[r²SCAN+rVV10 with HSE06 band edges] C2/m SrBi2O4(100) on R-3m RbTmO2(10-14) (remark: 4f levels left out): valence offset (film less substrate) = -0.05 eV, conduction offset (film less substrate) = -1.63 eV
[r²SCAN+rVV10 with HSE06 band edges] cubic RbF(100) on a cubic GaAs(100) substrate: valence offset (film less substrate) = -5.14 eV, conduction offset (film less substrate) = 1.29 eV
[r²SCAN+rVV10 with HSE06 band edges] P-4m2 InGaP2(112) [zincblende (110)] on I-42d CuGaSe2(110), fit 2: valence offset (film less substrate) = -0.0562 eV, conduction offset (film less substrate) = 0.361 eV
[r²SCAN+rVV10 with HSE06 band edges] cubic In2O3(110) on a rhombohedral B(11-20) substrate: valence offset (film less substrate) = -2.86 eV, conduction offset (film less substrate) = -2.31 eV
[r²SCAN+rVV10 with HSE06 band edges] orthorhombic PdSe2(001) on a tetragonal Cu2ZnSiTe4(001) substrate: valence offset (film less substrate) = -0.19 eV
[r²SCAN+rVV10 with HSE06 band edges] rhombohedral InSe(0001) on a hexagonal In2Se3(10-10) substrate: valence offset (film less substrate) = 0.57 eV, conduction offset (film less substrate) = -0.17 eV
[HSE] tetragonal ZnSnAs2(101) on a tetragonal CuInSe2(101) substrate, coincidence cell 2 (remark: this method missed its lab check): valence offset (film less substrate) = 0.05 eV, conduction offset (film less substrate) = -0.02 eV
[r²SCAN+rVV10 with HSE06 band edges] I41/amd TiO2(112) on F-43m GaP(100): valence offset (film less substrate) = -2.58 eV, conduction offset (film less substrate) = -1.20 eV